Simulation summary

r²SCAN+rVV10 gives Tl4(I2)(IO3)2I2 (C2/m) a net magnetic moment μ of 0.00 μB/atom. HSE06@PBE predicts that GaAlN2 (P3m1, No. 156) (+3% equibiaxial strain in (0001), other strain components zero) has a theoretical energy band gap of 3.68 eV. r²SCAN predicts that BaEuZn2Si2 (P-3m1) (remark: the magnetic order is undecided) has a net magnetic moment μ of 0.00 μB/atom. GFN1-xTB (tight binding) gives zinc-blende SiGe (F-43m) (+0.5% biaxial strain in the (001) plane) (remark: doubtful: the gap is so narrow that the bands may be inverted) an effective mass of electrons of 0.32 mₑ. r²SCAN predicts that BaB2C6 (Cccm) has a formation energy per atom of -0.24 eV per atom. r²SCAN+D4 gives Hg3Al2Cl8 (P-1) a theoretical energy band gap of 2.76 eV. As measured, GaAs (F-43m) at ambient pressure has a density of 5.32 g/cm³ (semi-insulating). As measured, GaAs (zincblende, F-43m) at ambient pressure has a = 5.653 Å (300 K). GGA-PBEsol predicts that zinc-blende GaAs (F-43m) (at 8 GPa) has a cell parameter a of 5.488 angstrom, a density of 5.812 g/cm³, a mean nearest-neighbour (NN) spacing of 2.377 angstrom, a minimum distance from As to its nearest neighbors of 2.377 angstrom, a maximum first-shell bond length around arsenic of 2.377 angstrom and a volumetric strain of -8.844 %. r²SCAN+rVV10 predicts that NbO2I (P2_1/m, No. 11) has a net magnetic moment μ of 0.00 μB/atom.